compound; symmetry; theory; result
RbH; Pm-3m; AFQMC; "cell volume 44.20 Å³; number of atoms in the cell 2; volume per atom 22.10 Å³"
W; P6/mmm; DFT (PBEsol); cell volume (3 atoms) 48.20 Å³
Cd2SnPb2S5; R3m; DFT (PBEsol); cell volume (hexagonal axes, Z = 3) 684.8 Å³
BiSn3Ir4Sr2; P-4m2; r2SCAN meta-GGA; "cell volume (10 atoms) 227.3 Å³; volume per atom 22.73 Å³"
GeSbTe; P-3m1; r2SCAN+rVV10; "cell volume (6 atoms) 174.7 Å³; volume per atom 29.12 Å³"
AlFeLiH6; R3; r2SCAN meta-GGA; "cell volume (hexagonal axes) 167.4 Å³; number of atoms in the cell 27; volume per atom 6.200 Å³"
MoO3; P21; r2SCAN meta-GGA; "cell volume (32 atoms) 429.8 Å³; volume per atom 13.43 Å³"
CdAl7; Fm-3m; BLYP; "cell volume 604.6 Å³; number of formula units Z 4"
WO2; P21/c; DFT (PBE); "cell volume 123.0 Å³; number of atoms in the cell 12"
MgCdSe2; P3m1; RPBE; "cell volume 117.5 Å³; number of atoms in the cell 4"
CsB6; Pm-3m; r2SCAN meta-GGA; "cell volume (7 atoms) 82.11 Å³; volume per atom 11.73 Å³"
BeZr6Cl12; P-1; r2SCAN meta-GGA; cell volume (19 atoms) 522.9 Å³